DFT results

Q: What does r²SCAN+U, an upper bound give for BiFeO3 (Cc)?
A: The polar well depth is 58.9 meV atom⁻¹ and the energy barrier for polarization reversal is 73.0 meV atom⁻¹.